First-principles data

Compound, Symmetry, Functional, Result
TiRhPtAl, I-4m2, r²SCAN, unit cell volume (Z = 2) 115.7 Å³
CeMn2SnO6, "R3, no. 146", r²SCAN+U, unit cell volume (hexagonal axes) 384.9 Å³; number of formula units Z 3
C5H5F3GaN, P21/c, HSE06+D3(BJ), unit cell volume 651.7 Å³; number of atoms in the cell 60; volume per atom 10.86 Å³
TaVMnOs, I4/mmm, MACE-MPA-0 (machine-learned potential), unit cell volume 226.1 Å³; number of atoms in the cell 16
SrCeO2I, "Cmcm, no. 63", r²SCAN+U, unit cell volume 486.8 Å³; number of formula units Z 4; volume per atom 24.34 Å³
Hg3In2O6, "P6_3/mcm, no. 193", r²SCAN, unit cell volume (Z = 2) 382.1 Å³
Mg2Pt3O8, R-3m, PBEsol, "unit cell volume (hexagonal axes, 39 atoms) 456.8 Å³; volume per atom 11.71 Å³"
Be2Si2P3As, "C2, no. 5", PBEsol, unit cell volume (16 atoms) 273.9 Å³
InGa2Ge, "R-3m, no. 166", HSE06, unit cell volume (hexagonal axes) 250.5 Å³; number of atoms in the cell 12; volume per atom 20.87 Å³
La2GaAlO6, "C2/m, no. 12", SevenNet-0 (machine-learned potential), unit cell volume 233.1 Å³; number of atoms in the cell 20; volume per atom 11.65 Å³
tungsten phosphide, "P-6m2, no. 187", SevenNet-l3i5 (machine-learned potential), unit cell volume 28.93 Å³; number of atoms in the cell 2
SrPbCu2P2, P-3m1, HSE06, unit cell volume 122.9 Å³; number of atoms in the cell 6; volume per atom 20.48 Å³
NbMo2Al, "P4_122, no. 91", r²SCAN, unit cell volume 253.6 Å³; number of atoms in the cell 16
In3Al3P5Sb, "P3m1, no. 156", PET-MAD-S 1.6 (machine-learned potential), unit cell volume 291.4 Å³; number of formula units Z 1
CrTa17N9, "Cm, no. 8", r²SCAN, unit cell volume 710.6 Å³; number of formula units Z 2
LaYTa2O8, "C2, no. 5", r²SCAN, unit cell volume (Z = 2) 312.9 Å³
CaNb2Ir2, "I4/mmm, no. 139", HSE06, unit cell volume (10 atoms) 203.8 Å³
cubic SrSnO3, Pm-3m, PBE, unit cell volume (Z = 1) 69.36 Å³; volume per atom 13.87 Å³
(PHClF)(PClF2), "P1, no. 1", r²SCAN+D4, unit cell volume 157.2 Å³; number of atoms in the cell 8
Hf4AuCu2Ga, R-3m, SOGGA, "unit cell volume (hexagonal axes, Z = 3) 413.5 Å³; volume per atom 17.23 Å³"
Cd2Sn2As2BiSb, "C2, no. 5", r²SCAN, unit cell volume (16 atoms) 515.1 Å³
Sm2Mn3Sb4S12, "C2/m, no. 12", B3LYP, unit cell volume (42 atoms) 1016 Å³; volume per atom 24.20 Å³
FeCo3Al2, "P4/mmm, no. 123", HSEsol, unit cell volume 67.74 Å³; number of atoms in the cell 6
ZrTeO4, "P2/c, no. 13", r²SCAN, unit cell volume (Z = 2) 174.8 Å³; volume per atom 14.57 Å³
Ti2WRh3, "P4/mmm, no. 123", vdW-DF3-opt1, unit cell volume 87.01 Å³; number of atoms in the cell 6
CaSrHg2, "Fm-3m, no. 225", PBE+rVV10L, unit cell volume 466.9 Å³; number of formula units Z 4
lanthanum copper oxysulfide, "P4/nmm, no. 129", PBEsol, unit cell volume (8 atoms) 129.8 Å³
Ti4B2C2O, "P-6m2, no. 187", r²SCAN, unit cell volume 86.22 Å³; number of atoms in the cell 9
ZrNbZn6, "Amm2, no. 38", PET-MAD-S 1.6 (machine-learned potential), unit cell volume 746.9 Å³; number of formula units Z 6
graftonite-type ferrous phosphate, -, r²SCAN+U, unit cell volume 605.8 Å³; number of formula units Z 4; volume per atom 11.65 Å³
ScNaV2O7, "C2, no. 5", r²SCAN, unit cell volume 299.7 Å³; number of formula units Z 2; volume per atom 13.62 Å³
Bi4MnS7, C2/m, PBE, unit cell volume 602.2 Å³; number of formula units Z 2; volume per atom 25.09 Å³